Simulation summary

Q: What does r²SCAN+rVV10 give for amorphous Si68B17La15 oxide (remark: a learned potential made the glass)?
A: The Cahill-Pohl minimum thermal conductivity at 300 K is 0.86 W/m·K, the high-temperature minimum thermal conductivity (Cahill model) is 0.94 W/m·K, the longitudinal elastic wave speed is 4.51 km s⁻¹ and the v_T is 2.75 km s⁻¹.

Q: What does r²SCAN+U shifted to the HSE06 gap give for Sr2FeF6 in P21/c?
A: The direct optical absorption onset E_onset at 1 μm⁻¹ is 7.00 eV, the calculated offset of the absorption onset above the band gap is 2.69 eV, the direct optical absorption onset E_onset at 10 μm⁻¹ is 8.32 eV, the coefficient of direct absorption for 589 nm light is 0.00 per μm and the photovoltaic efficiency limit of a 0.5 μm film from direct optical transitions is 0.0 %.

Q: What does r2SCAN give for substitutional manganese on the vanadium site (Mn(V)) in HfVGa in I4/mmm (site fraction 1/10)?
A: The DOS near E_F (about ±0.4 eV) is 0.766 states/eV per atom.

Q: What does r²SCAN+rVV10 give for SbCNS3F6 in P-1?
A: The density-of-states mass of conduction electrons is 13 m_0, the effective density of states in the conduction band at 300 K is 1.2e+21 cm⁻³, the energy separation to the next conduction band of the same spin is 0.00 eV, the hole mass is 14 m_0, the hole DOS effective mass is 12 m_0 and the VB effective density of states at 300 K is 1.1e+21 cm⁻³.

Task: estimate the DD-RSH-CAM result for substitutional aluminum on the titanium site (Al(Ti)) in CaTiTeO6 in P312.
Answer: (0/−) CTL above the VBM 2.17 eV and (0/−) CTL below the CBM 3.84 eV

Task: estimate the r2SCAN result for a (001) slab of potassium metaarsenate (KAsO3) in P-1.
Answer: surface ionisation energy 6.98 eV

Q: What does PBEsol give for LiCuGa2Se4 in I-4?
A: The minimum optical phonon frequency ω_min at the Γ point (imaginary modes negative) is 63.10 cm-1.

Task: estimate the r2SCAN result for FeNiPdPt in I-4m2.
Answer: L* value 86, CIE a* 0.00, CIE b* 1 and C*_ab 1

Task: estimate the r2SCAN result for Sr2ScO3F in P4/nmm.
Answer: volume 15.0 Å3/atom

Task: estimate the r²SCAN+rVV10 with HSE06 band edges result for a tetragonal V3B2(100) contact on rhombohedral InGaZnO4(11-20) (remark: this method failed a lab check: a barrier's change between two metals on one substrate).
Answer: Schottky barrier Φ_n -0.0316 eV and Schottky barrier Φ_p 3.02 eV

Q: What does r2SCAN give for LaRu2P2 in I4/mmm?
A: The λ at the reflectance dip is 570 nm and the reflectance at the dip minimum is 42 %.

Task: estimate the r²SCAN+SOC result for Ca2RhAgGa in Imm2 (cell parameters taken from Ca2RhCuGa).
Answer: DOS near E_F (about ±0.2 eV) 0.431 states/eV per atom

Q: What does r2SCAN give for PrAu2Al2 in P4/nmm?
A: The ħω_p is 5.16 eV, the Fermi velocity v_F (rms) is 6.61 ×10⁵ m/s, the ρ_0 × λ is 13.0 ×10⁻¹⁶ Ω m², the minimum plasma energy ħω_p is 4.10 eV, the ħω_p (max) is 5.61 eV and the ρ × λ (best axis) is 11.1 ×10⁻¹⁶ Ω m².

Q: What does r2SCAN give for Zr2BC in Cmcm?
A: The PDOS(E_F) of zirconium 4d orbitals per eV per atom of Zr is 0.51, the PDOS(E_F) of boron 2p orbitals per eV per atom of B is 0.10 and the PDOS(E_F) of carbon 2p orbitals per eV per atom of C is 0.14.

Task: estimate the r2SCAN result for the 193Ir Mössbauer parameters of Ta6RhIr in Pm-3.
Answer: δ(Ir) relative to metallic Ir 1.42 mm/s and Ir Mössbauer ΔE_Q 0.00 mm/s

Task: estimate the HSE06 result for substitutional cobalt on the silicon site (Co(Si)) in 6H-silicon carbide (2b site (1/3, 2/3, 0.17)).
Answer: (+/0) CTL above the VBM 0.97 eV, (+/0) CTL below the CBM 1.95 eV, (0/−) CTL above the VBM 1.41 eV, (0/−) CTL below the CBM 1.51 eV, (−/2−) CTL above the VBM 1.94 eV and (−/2−) CTL below the CBM 0.97 eV